ReMoPBi₃ in Cm was studied in DFT-PBEsol, where its cell volume equals 252.4 Å³ and its number of atoms in the cell equals 12. Within r2SCAN+rVV10, K₆CdBr₈ in Fm-3m is found to have a volume of the unit cell (60 atoms) of 2171 Å³. Ta₃W₂B₁₂ in Immm was studied in DFT-r2SCAN, where its volume of the conventional unit cell (34 atoms) equals 311.4 Å³. Within DFT-r2SCAN, Hf₂RhAu in P4/nmm is found to have a unit cell volume (8 atoms) of 146.2 Å³.